DFT-PBE predicts that MgZrCl6 (P-31m) has a magnetic moment per atom of 0.00 μB per atom.
r2SCAN+rVV10 gives Ac3BiSe3 (C2) a magnetic moment per atom of 0.00 μB per atom.
optB86b-vdW gives CaGaBr3 (R3c) a magnetic moment per atom of 0.00 μB per atom.
r2SCAN+rVV10 gives ordered ZnTe0.2Se0.8 (I-4m2) a magnetic moment per atom of 0.00 μB per atom.
HSE06+D3 predicts that ZnIn2Te2O10 (P42/mnm) has a magnetic moment per atom of 0.00 μB per atom.
DFT-r2SCAN gives NaMgSc(CN2)F4 (Pnma) a magnetic moment per atom of 0.00 μB per atom.
DFT-r2SCAN gives KFeGeO4 (P63) a magnetic moment per atom of 0.00 μB per atom.
DFT-r2SCAN gives Cs2Li3MgAs2 (P3m1) a magnetic moment per atom of 0.00 μB per atom.